Computed values

Hg2TeS in P-4m2
functional: SOGGA11
mixing energy relative to HgTe and HgS in the F4̄3m structure: 30.33 meV atom⁻¹